Compound; Space group; Theory; Result
Na2MnCrF7; P3121, #152; r2SCAN+U; Curie Weiss temperature -13 K
Ti4Ta9V5Ge6C12; P3m1; r2SCAN; "energy above competing phases 17 meV/atom; states at Fermi level 0.42 per eV per atom"
CaV2O5; Cmcm, #63; r2SCAN+U; "Neel temperature 6.8 K; mean field temperature 53 K; Curie Weiss temperature 0.46 K"
Ba3SrAu2; C2/m, #12; r2SCAN+rVV10; "elastic constant (C44) 5.0 GPa; elastic constant (C55) 6.4 GPa; elastic constant (C66) 7.6 GPa; elastic constant (C15) 2.1 GPa; elastic constant (C25) 1.3 GPa; elastic constant (C35) 2.3 GPa"
Pa-3 MgSe2(100) on P212121 GeF2(011); -; r2SCAN+rVV10 with HSE06 band edges; "valence offset (film less substrate) 1.49 eV; conduction offset (film less substrate) -0.982 eV"
FeAlGe; I4mm, #107; PBEsol; "density of states within about 0.2 eV of the Fermi level 0.282 states/eV per atom; mean Fermi velocity 4.202 10⁵ m/s; spin polarisation near the Fermi level 51.02 %; shear modulus (Hill average) 85.17 GPa; Young's modulus (Hill average) 215.4 GPa; elastic constant C11 215.4 GPa"
Rb2USi3O9; P63/m; r2SCAN+U shifted to the HSE06 gap; "refractive index at long wavelengths 1.62; electronic permittivity 2.64; refractive index at 589 nm 1.64; birefringence at long wavelengths 0.019; birefringence at 589 nm 0.021; Abbe number 60"
Y3BC3; Cmcm, #63; r2SCAN; "field gradient Vzz (B) -3.25 ×10²¹ V/m²; field gradient's asymmetry (B) 0.06; quadrupole coupling size (B) 3.19 MHz; highest NQR line (B) 1.59 MHz"
Ba2YPtO6; Fm-3m, #225; r2SCAN; "mean Bader charge (Ba) 1.58 e; mean Bader charge (Y) 2.18 e; mean Bader charge (Pt) 1.83 e; mean Bader charge (O) -1.20 e"
Sr2RhZn3; Pmm2; r2SCAN; "elastic constant (C44) 21.0 GPa; elastic constant (C55) 22.1 GPa; elastic constant (C66) 23.2 GPa"
RbNiC2N2Br; I4/mmm, #139; LDA; largest spin moment on one atom 1.395 μB
Mg4Rh3Au; I4/mmm, #139; r2SCAN; "density 8.22 g/cm³; energy above competing phases 1 meV/atom; cohesive energy 3.87 eV/atom; states at Fermi level 0.33 per eV per atom"